Computed values

RbAuBr₃ [C2/m] / r²SCAN+rVV10 / 46 component of the elastic stiffness tensor in Voigt notation: -2.7 GPa
Ag₂HgSI₂ [Cmc2₁] / r²SCAN+rVV10 / 11 component of the elastic stiffness tensor in Voigt notation: 41.6 GPa / 12 component of the elastic stiffness tensor in Voigt notation: 29.4 GPa / 13 component of the elastic stiffness tensor in Voigt notation: 25.5 GPa / 22 component of the elastic stiffness tensor in Voigt notation: 36.5 GPa / 23 component of the elastic stiffness tensor in Voigt notation: 19.8 GPa / 33 component of the elastic stiffness tensor in Voigt notation: 45.2 GPa
Y₃ZrS₆ [R3̄] / r²SCAN / 11 component of the elastic stiffness tensor in Voigt notation: 107 GPa / 12 component of the elastic stiffness tensor in Voigt notation: 51.6 GPa / 13 component of the elastic stiffness tensor in Voigt notation: 58.2 GPa / 33 component of the elastic stiffness tensor in Voigt notation: 88.8 GPa / 44 component of the elastic stiffness tensor in Voigt notation: 24.9 GPa / 14 component of the elastic stiffness tensor in Voigt notation: -2.4 GPa
Ta2Nb3C4 [C2/m] / r²SCAN / 46 component of the elastic stiffness tensor in Voigt notation: -18.2 GPa
CaNiVO(PO₄)₂ [Pnma] / r²SCAN+U / 44 component of the elastic stiffness tensor in Voigt notation: 39.8 GPa / 55 component of the elastic stiffness tensor in Voigt notation: 35.0 GPa / 66 component of the elastic stiffness tensor in Voigt notation: 64.6 GPa
TiPd₂Au₄ [C2/m] / r²SCAN / 46 component of the elastic stiffness tensor in Voigt notation: 1.0 GPa
Cu₃VTe₃Se [R3m] / r²SCAN / 11 component of the elastic stiffness tensor in Voigt notation: 68.4 GPa / 12 component of the elastic stiffness tensor in Voigt notation: 23.0 GPa / 13 component of the elastic stiffness tensor in Voigt notation: 19.8 GPa / 33 component of the elastic stiffness tensor in Voigt notation: 59.1 GPa / 44 component of the elastic stiffness tensor in Voigt notation: 20.6 GPa / 14 component of the elastic stiffness tensor in Voigt notation: 0.6 GPa
Er3GaS6 [Cmc21] / r²SCAN / 44 component of the elastic stiffness tensor in Voigt notation: 26.8 GPa / 55 component of the elastic stiffness tensor in Voigt notation: 29.2 GPa / 66 component of the elastic stiffness tensor in Voigt notation: 25.9 GPa